With SCAN+rVV10, we obtain for Fe6Nb6SO23 (P1) (remark: not the ground state) a largest spin moment on one atom of 4.133 μB.